{"compound": "rock-salt magnesium telluride", "method": "TPSS", "median of the optical transition energies [eV]": 4.402}
{"compound": "Al3GaP4S12Se4", "space_group": "P1", "method": "LAK", "median of the optical transition energies [eV]": 6.717}
{"compound": "ScNaS₂O₈", "space_group": "C2/m", "method": "r2SCAN", "median of the optical transition energies [eV]": 12.02}
{"compound": "CdZn3O4", "space_group": "P-4m2", "system": "-2.25% biaxial strain in the (001) plane", "method": "r2SCAN", "median of the optical transition energies [eV]": 5.207, "total energy per atom referenced to zero strain [meV/atom]": 3.772, "average in-plane stress (σxx + σyy)/2 (tensile > 0) [GPa]": -2.087}
{"compound": "SbGaO2Se", "space_group": "P4mm", "system": "-0.75% biaxial strain in the (001) plane", "method": "HSE06+BSE", "median of the optical transition energies [eV]": 4.723}
{"compound": "Ba2Ca4TiO8", "space_group": "I4/mmm", "method": "PBEsol", "median of the optical transition energies [eV]": 7.718}
{"compound": "PdGeS", "space_group": "Pca21", "system": "+1.5% biaxial strain in the (010) plane, other dimensions held", "method": "r2SCAN", "median of the optical transition energies [eV]": 2.200, "total energy per atom referenced to zero strain [meV/atom]": 6.619, "average in-plane stress (σxx + σyy)/2 (tensile > 0) [GPa]": 4.116}
{"compound": "Cs₂PdHgBr₆", "space_group": "I4/mmm", "method": "PBEsol", "median of the optical transition energies [eV]": 1.879}
{"compound": "MgAl2SnO6", "space_group": "P-3m1", "method": "r2SCAN", "median of the optical transition energies [eV]": 11.04}
{"compound": "CN₆O", "space_group": "Pnma", "system": "at 2 gigapascals", "method": "r²SCAN+D3(BJ)", "median of the optical transition energies [eV]": 6.723}
{"compound": "NaCdF3", "space_group": "R3c", "system": "+1% uniaxial strain along [11-20]", "method": "r2SCAN", "median of the optical transition energies [eV]": 12.79, "total energy per atom referenced to zero strain [meV/atom]": 0.191, "uniaxial stress (tension positive) [GPa]": 0.518}
{"compound": "Sb₄SiSe₄S₄", "space_group": "Imm2", "method": "MN15-L", "median of the optical transition energies [eV]": 3.924}